Computed values

| formula | space group | case | functional | remark | result |
|---|---|---|---|---|---|
| CoPt7 | #225 | (001) plane strained biaxially by -2% | DFT (LDA) | doubtful | magnetocrystalline anisotropy energy E_MCA (positive favors an easy axis) 0.004 meV atom⁻¹; magnetocrystalline anisotropy energy per unit volume (positive values favor an easy axis) 0.046 MJ/m³ |
| Rh5Co | #164 | (0001) plane strained biaxially by +1% | rVV10 | doubtful: the k-mesh, or the interpolation on it, may be too coarse | magnetocrystalline anisotropy energy E_MCA (positive favors an easy axis) 0.052 meV atom⁻¹; magnetocrystalline anisotropy energy per unit volume (positive values favor an easy axis) 0.586 MJ/m³ |
| Mn4PdPtNi4 | #83 | - | DFT (PBEsol) | doubtful | magnetocrystalline anisotropy energy E_MCA (positive favors an easy axis) 0.217 meV atom⁻¹ |